First-principles data

hybrid DFT (HSE06) run on In₂O₄W (P3̄m1, #164), W 4f7/2 core level finished: binding energy E_B (E_VBM = 0) = 33.50 eV
hybrid DFT (HSE06) run on PS₄Y (I4₁/acd, #142), P 2p3/2 core level finished: binding energy E_B (E_VBM = 0) = 130.46 eV
DFT (r2SCAN) run on K₂P₃ (Fddd, #70), K 2p core level, reference: potassium, in space group 229 finished: binding energy E_B (E_VBM = 0) = 293.46 eV, BE shift = -1.14 eV, initial-state component of the XPS chemical shift = -1.85 eV, core-hole screening contribution to the binding energy shift = 0.71 eV
hybrid DFT (HSE06) run on BaCoOS (Cmcm), Ba 3d5/2 core level finished: binding energy E_B (E_VBM = 0) = 774.53 eV